Simulation summary

When Sr2YCu2AlO7 (Ima2) is calculated with r2SCAN meta-GGA, the c$_{v}$ at 298 K is 0.490 J/(g K).
When Na$_{2}$PtF$_{6}$ (P321) is calculated with r2SCAN meta-GGA, the c$_{v}$ at 298 K is 0.530 J/(g K).
We ran r²SCAN+U on FeB$_{4}$O$_{7}$ (P2$_{1}$/m) and found that its c$_{v}$ at 298 K is 0.716 J/(g K).
When CaV(BO$_{3}$)$_{2}$ (P$\bar{1}$) is calculated with r²SCAN+U, the c$_{v}$ at 298 K is 0.753 J/(g K).
When Hg$_{2}$SiTe$_{4}$ (I$\bar{4}$) is calculated with r²SCAN+rVV10, the c$_{v}$ at 298 K is 0.178 J/(g K).
We ran r2SCAN meta-GGA on Mg2SnGeN4 (Pmn21) and found that its c$_{v}$ at 298 K is 0.474 J/(g K).
We ran r2SCAN meta-GGA on CsSbO(OH)$_{4}$ (P$\bar{1}$) and found that its c$_{v}$ at 298 K is 0.478 J/(g K).
When AgZn$_{2}$InS$_{4}$ (I$\bar{4}$2m) is calculated with r2SCAN meta-GGA, the c$_{v}$ at 298 K is 0.379 J/(g K).
We ran r²SCAN+rVV10 on MgGa2Te4 (I-4) and found that its c$_{v}$ at 298 K is 0.247 J/(g K).